Calculated properties

compound; space group; method; remark; result
CaPd4Ge2; P42/mnm, no. 136; DFT-r2SCAN; -; "unit cell volume (14 atoms) 240.4 Å³; volume per atom 17.17 Å³"
YBiO3; R3c; DFT-HSE06; -; unit cell volume (hexagonal axes, Z = 6) 490.5 Å³
Cs2OsO4Cl2; P-4m2; r2SCAN+rVV10; -; conventional cell volume (Z = 1) 255.5 Å³
B3Al2As4Sb; R3m, no. 160; PET-OMat-S (machine-learned potential); -; "conventional cell volume (hexagonal axes) 559.0 Å³; number of formula units Z 3"
Si2SO3; C2; DFT-PBEsol; -; "cell volume V 200.1 Å³; number of formula units Z 2; volume per atom 16.67 Å³"
Pd3Te2; Cmcm, no. 63; DFT-r2SCAN; -; cell volume (20 atoms) 396.8 Å³
Sb4PoTe2; R-3m, no. 166; r2SCAN+D4; -; unit-cell volume (hexagonal axes, Z = 3) 681.7 Å³
CeIn3; Pm-3m, no. 221; SCAN; -; unit cell volume (Z = 1) 102.2 Å³
Y2RuP; Amm2, no. 38; DFT-HSE06; -; unit cell volume (8 atoms) 166.0 Å³
Pd2SiGe; P21; PET-OMAD-S (machine-learned potential); doubtful: it relaxed to a cell whose proportions differ from the given one's by over 8%; "unit-cell volume 118.0 Å³; number of formula units Z 2"
NaNb4C3As2; R-3m, no. 166; DFT-r2SCAN; -; "unit cell volume (hexagonal axes, Z = 3) 434.1 Å³; volume per atom 14.47 Å³"
RbK2ScCl6; R-3, no. 148; DFT-PBEsol; -; "unit cell volume (hexagonal axes) 940.8 Å³; number of atoms in the cell 30"
WTi2Si6; C222, no. 21; mBEEF; -; "unit cell volume (Z = 2) 242.9 Å³; volume per atom 13.49 Å³"
InGaB2N4; P1, no. 1; DFT-PBEsol; -; "volume of the conventional unit cell 219.7 Å³; number of formula units Z 3"
VMo; Pm-3m; PET-MAD-S 1.6 (machine-learned potential); -; cell volume V (Z = 1) 28.96 Å³
Ba2TiO3(TeO3); R3; DFT-r2SCAN; -; "volume of the conventional unit cell (hexagonal axes, 30 atoms) 455.7 Å³; volume per atom 15.19 Å³"